Computed values

We ran r2SCAN on Co$_{3}$Al$_{3}$Si [No. 166] and found that its volume of the unit cell (hexagonal axes) is 260.4 Å³ and its number of formula units Z is 3.
When Y$_{4}$TiO$_{4}$Se$_{4}$ [No. 12] is calculated with r2SCAN, the volume of the unit cell is 496.9 Å³ and the number of atoms in the cell is 26.
We ran r2SCAN on elpasolite Cs2NaYBr6 [Fm-3m] and found that its volume of the unit cell (40 atoms) is 1458 Å³.
When Cu$_{3}$AsSe$_{4}$ [No. 215] is calculated with r2SCAN+D4, the volume of the unit cell (8 atoms) is 169.2 Å³.
When collapsed tetragonal CaFe$_{2}$As$_{2}$ is calculated with MACE-MPA-0 (machine-learned potential), the volume of the unit cell (10 atoms) is 160.3 Å³.
When CuMg30InV16O72 [P3] is calculated with r2SCAN, the volume of the unit cell (Z = 1) is 1196 Å³.
When Mg$_{2}$Cd$_{2}$ZnTe$_{5}$ [No. 160] is calculated with r2SCAN+D3(BJ)-ATM, the volume of the unit cell (hexagonal axes) is 984.7 Å³ and the number of formula units Z is 3.
When BaMg$_{2}$O$_{3}$ [No. 71] is calculated with rigid-ion Morse (force field), the volume of the unit cell (Z = 2) is 160.0 Å³.
We ran r2SCAN+U on Ga$_{2}$O$_{3}$ [No. 15] and found that its volume of the unit cell is 419.2 Å³, its number of atoms in the cell is 40 and its volume per atom is 10.48 Å³.
We ran r2SCAN on Al$_{4}$BP$_{5}$ [No. 119] and found that its volume of the unit cell (Z = 2) is 372.5 Å³.
We ran LDA on GeBiSbS$_{4}$ [No. 119] and found that its volume of the unit cell is 317.3 Å³ and its number of formula units Z is 2.
When BaHfN$_{2}$ [No. 122] is calculated with r2SCAN, the volume of the unit cell (Z = 4) is 306.3 Å³.